First-principles data

With PBEsol, we obtain for antifluorite lithium telluride (+1.2% [111] uniaxial strain) a mean electron effective mass of 0.35 electron masses.